Computed values

Within r2SCAN, La9MgIn2 (P4/mmm) is found to have a bulk modulus of 34 GPa.

Mo2SSe2Te (P-6m2) was studied in MACE-MPA-0+D3(BJ) (machine-learned potential), where its bulk modulus equals 54 GPa.

Within vdW-DF3-opt2, rutile GeO2 (P42/mnm) is found to have a bulk modulus of 222 GPa. As measured, it has a bulk modulus of 258 GPa (argutite, isothermal).

Within r2SCAN, orthorhombic Er₆Ni₂Sn (Immm) is found to have a bulk modulus of 64 GPa.